{"formula": "NiFeO3 (nickel iron oxide)", "sg": "R3, rhombohedral", "xc": "r²SCAN+U", "shear modulus [GPa]": 91.7, "Young's modulus [GPa]": 237, "Poisson ratio": 0.29, "density [g/cm³]": 5.57, "hydrostatic bulk modulus [GPa]": 187, "universal anisotropy index": 0.04}